Simulation summary

formula; symmetry; theory; result; lab value
SrHg2F8; I422; HSE06; "calculated minimum direct band gap 2.37 eV; bandgap calculated with spin–orbit coupling (SOC) 2.27 eV"; -
K2Al(SO4)F3; Pbcn, No. 60; HSE06; "calculated minimum direct band gap 7.96 eV; bandgap calculated with spin–orbit coupling (SOC) 7.96 eV"; -
AgScSe2; P-3m1; HSE06; "calculated minimum direct band gap 2.20 eV; bandgap calculated with spin–orbit coupling (SOC) 1.38 eV; calculated direct gap E_g,dir with spin-orbit coupling included 2.18 eV"; -
Yb2RhRuO6; C2/m; HSE06; calculated minimum direct band gap 1.50 eV; -
La2H2TeSe; P-3m1; HSE06; "calculated minimum direct band gap 2.64 eV; bandgap calculated with spin–orbit coupling (SOC) 2.40 eV; calculated direct gap E_g,dir with spin-orbit coupling included 2.40 eV"; -
sodium antimony hexafluoride; Fm-3m, No. 225; GW (G₀W₀@r2SCAN); "calculated minimum direct band gap 11.08 eV; VBM quasiparticle weight Z 0.81; CBM quasiparticle weight Z 0.89; bandgap calculated with spin–orbit coupling (SOC) 11.07 eV; calculated direct gap E_g,dir with spin-orbit coupling included 11.07 eV"; -
CH7F5N4Zr; Pnma, No. 62; HSE06; "calculated minimum direct band gap 6.14 eV; bandgap calculated with spin–orbit coupling (SOC) 6.11 eV"; -
C15H14AuCl2NS2; C2/c; r2SCAN+rVV10; "calculated minimum direct band gap 2.05 eV; bandgap calculated with spin–orbit coupling (SOC) 2.07 eV"; -
La2NbO4; I4/m, No. 87; r²SCAN; calculated minimum direct band gap 0.76 eV; -
TeSe; P3121, No. 152; r2SCANh; "calculated minimum direct band gap 1.69 eV; mass per unit volume 5.14 g cm⁻³; decomposition energy (negative if stable) -2 meV/atom"; Se0.5Te0.5 (alloy, P3121): optical gap 0.75 eV (approximate, nominal composition, optical absorption)
AcMnO2S; Cmcm, No. 63; HSE06; "calculated minimum direct band gap 3.38 eV; bandgap calculated with spin–orbit coupling (SOC) 3.25 eV"; -
CuAlCl5; C2/c; HSE06; calculated minimum direct band gap 2.51 eV; -